Computed values

We ran SCAN+rVV10 on Ba2SH2 in P-3m1 and found that its CBM effective mass is 0.69 m_e.
We ran r2SCAN+rVV10 with HSE06 band edges on Pmmn Ag3Sn(001) on P21/c Bi2O3(010) (remark: this method failed a lab check: a barrier's change between two metals on one substrate) and found that its φ_Bn is 0.898 eV and its φ_Bp is 2.16 eV.
When Sr₂PdAl₂ in #15 is calculated with r2SCAN with the coupling to phonons, the linear specific heat coefficient γ_el (r2SCAN, incl. any SOC correction) is 8.13 mJ/(mol K²).
When Ti₅PdPt₄ in #123 is calculated with DFT (r2SCAN), the titanium 3d density of states at the Fermi energy per eV per titanium atom is 0.87, the palladium 4d density of states at the Fermi energy per eV per palladium atom is 0.21 and the platinum 5d density of states at the Fermi energy per eV per platinum atom is 0.22.
When Li₄Sr₃Si₂N₆ in #8 is calculated with DFT (r2SCAN), the formation enthalpy is -1.0 eV per atom.
We ran DFT (r2SCAN) on Y2PdCu3 in Pmm2 and found that its ε_2 at 3 eV excluding the intraband (Drude) term is 11 and its ε_2 at 5 eV excluding the intraband (Drude) term is 5.0.
We ran r2SCAN+rVV10 on C₉H₁₃N₅O₅ in #4 and found that its avg. Bader charge (C) is 0.87 e, its avg. Bader charge (H) is 0.26 e, its avg. Bader charge (O) is -1.12 e and its avg. Bader charge (N) is -1.12 e.
We ran DFT (r2SCAN) on La₂CrIr₃P₄ in #115 (remark: metallic, and in good metals electrons carry most of the heat) and found that its bulk modulus divided by modulus of rigidity is 1.93, its longitudinal sound velocity v_L is 5.16 km/s, its speed of sound (transverse waves) is 2.86 km/s, its mean sound speed is 3.18 km/s, its Debye temperature is 367 K and its κ_ph,min is 0.91 W/m-K.
We ran DFT (r2SCAN) on Gd₃GaO₆(010) surface in #36 (terminated by 2 O over O) and found that its Δz of surface O (positive away from the slab center) is -0.45 Å.
When In₃Ga₂As₅ in #160 (+3% equibiaxial strain in (0001)) is calculated with DFT (r2SCAN), the strain perpendicular to the (0001) plane is -1.513 %.
We ran r2SCAN+rVV10 on Ba₃O(001) surface in #67 (terminated by Ba over 2 Ba) and found that its mean tensile surface stress (τ_11 + τ_22)/2 is 0.1 N/m.
When Bi₂O₂(SeO₄) in #68 is calculated with DFT (r2SCAN), the bulk modulus divided by modulus of rigidity is 2.62, the longitudinal sound velocity v_L is 4.58 km/s, the speed of sound (transverse waves) is 2.30 km/s, the mean sound speed is 2.58 km/s, the Debye temperature is 319 K and the κ_ph,min is 0.88 W/m-K.
When C₁₂H₁₀Cl₂N₂S₂ in #9 is calculated with r2SCAN+rVV10 shifted to the HSE06 gap, the lowest photon energy with direct absorption coefficient α_dir ≥ 1 μm⁻¹ is 3.41 eV, the computed onset energy in excess of the band gap E_g is 0.02 eV, the lowest photon energy with direct absorption coefficient α_dir ≥ 10 μm⁻¹ is 3.45 eV, the 589 nm absorption coefficient due to k-conserving transitions is 0.00 per μm and the ideal solar cell efficiency η (thickness L = 0.5 μm, direct absorption) is 1.4 %.
When Ta4GeC2As in P-6m2 is calculated with DFT (r2SCAN), the tantalum 5d density of states at the Fermi energy per eV per tantalum atom is 0.34, the germanium 4s density of states at the Fermi energy per eV per germanium atom is 0.022, the germanium 4p density of states at the Fermi energy per eV per germanium atom is 0.12, the carbon 2p density of states at the Fermi energy per eV per carbon atom is 0.073, the arsenic 4s density of states at the Fermi energy per eV per arsenic atom is 0.013 and the arsenic 4p density of states at the Fermi energy per eV per arsenic atom is 0.11.
When valence-band holes in NaBeB₃O₆ in #33 is calculated with r2SCAN + SOC (remark: The holes are so heavy that they may hop rather than move in bands, which the calculation assumes), the Seebeck coefficient at 900 K and a carrier concentration of 1e+18 cm⁻³ is 855 uV/K, the Seebeck coefficient at 900 K and a carrier concentration of 1e+19 cm⁻³ is 656 uV/K, the Seebeck coefficient at 900 K and a carrier concentration of 1e+20 cm⁻³ is 458 uV/K and the Seebeck coefficient at 900 K and a carrier concentration of 1e+21 cm⁻³ is 259 uV/K.
When amorphous SiO₂/largely crystalline HfO₂ with an oxide layer whose cations are 75% Mo and 25% Ti is calculated with r2SCAN with HSE06's opening (remark: a learned potential made the glass), the computed slab bandgap is 3.240 eV.
When ThRhSi₃ in #107 is calculated with DFT (r2SCAN), the ω_p (E ∥ a) is 4.5 eV and the plasma energy along the c axis is 2.8 eV.
When Cs₃Sc(AsO₄)₂ in #164 is calculated with DFT (r2SCAN), the average volume per atom is 18 Å³/atom.
When CrSbTe in #198 is calculated with DFT (r2SCAN), the nearest-neighbour bond length d(Cr–Sb) is 2.77 Å and the nearest-neighbour bond length d(Cr–Te) is 2.78 Å.
We ran r2SCAN+rVV10 shifted to the HSE06 gap on RaAsH in R3m and found that its computed onset energy in excess of the band gap E_g is 0.39 eV, its lowest photon energy with direct absorption coefficient α_dir ≥ 10 μm⁻¹ is 2.28 eV, its 589 nm absorption coefficient due to k-conserving transitions is 7.2 per μm and its ideal solar cell efficiency η (thickness L = 0.5 μm, direct absorption) is 18.6 %.
When ThPu₂Se₃ in #12 is calculated with r2SCAN+rVV10, the per-atom electron population of the occupied Th(6d) states is 2.7, the per-atom electron population of the occupied Th(5f) states is 0.6, the band center ε_5f − E_F of occupied Th states is -2.00 eV, the per-atom electron population of the occupied Pu(6d) states is 2.2, the per-atom electron population of the occupied Pu(5f) states is 5.6 and the band center ε_5f − E_F of occupied Pu states is -0.97 eV.
When a self-trapped hole in Ca2BiF in P21/c is calculated with r2SCAN+rVV10 (remark: no self-trapped carrier was found), the self-trapping energy is 0.00 eV.
When Sc₂Al in #194 is calculated with DFT (r2SCAN), the sum of the elastic compliance constants s11 and s12 at 0 K is 5.20 1/TPa, the elastic compliance constant s13 at T = 0 K is -0.89 1/TPa and the elastic compliance constant s33 at T = 0 K is 7.05 1/TPa.
We ran hybrid DFT (HSE06) on Ta₂CoRhSn₂ in #6 and found that its computed VBM–CBM gap is 1.3 eV.
We ran MACE-MPA-0 (machine-learned potential) on Hf₃Si in #82 and found that its average volume per atom is 20 Å³/atom.
When CaZn₄Ga₃ in #123 is calculated with DFT (r2SCAN), the ε_2 at 0.5 eV excluding the intraband (Drude) term is 67, the ε_2 at 0.75 eV excluding the intraband (Drude) term is 41, the ε_2 at 1 eV excluding the intraband (Drude) term is 30, the ε_2 at 1.25 eV excluding the intraband (Drude) term is 24, the ε_2 at 1.5 eV excluding the intraband (Drude) term is 14 and the ε_2 at 2 eV excluding the intraband (Drude) term is 12.
When Al₃B₂As₅ in #44 is calculated with rVV10, the CBM effective mass is 0.31 m_e.
We ran r2SCAN+U on CrVO3 in P1 and found that its electron effective mass for density of states calculations is 14 m_e, its N_c at 300 K is 1.3e+21 cm^-3, its E(next same-spin CB) − E(lowest CB) is 0.13 eV, its hole effective mass m_p* is 26 m_e, its valence band DOS mass is 15 m_e and its N_V (300 K) is 1.5e+21 cm^-3.
We ran DFT (r2SCAN) on UPdSb₂ in #129 and found that its unsigned on-site spin magnetic moment (U, w/ SOC) is 2.27 μ_B.
We ran r2SCAN+rVV10 on Bi₈Te₉ in #166 (absolute temperature 300 K) and found that its wavenumber below which vibrational modes carry 50% of the heat current is 32 cm^-1 and its wavenumber below which vibrational modes carry 90% of the heat current is 85 cm^-1.
We ran DFT (r2SCAN) on LaNiSi₂ in #63 and found that its elastic stiffness C11 is 175 GPa, its elastic stiffness C12 is 81.0 GPa, its elastic stiffness C13 is 63.5 GPa, its elastic stiffness C22 is 197 GPa, its elastic stiffness C23 is 80.7 GPa and its elastic stiffness C33 is 213 GPa.
When CdZnSi₂Sb₄ in #82 is calculated with AM05, the directional harmonic mean hole mass ⟨1/m_h*⟩⁻¹ is 0.067 m_e.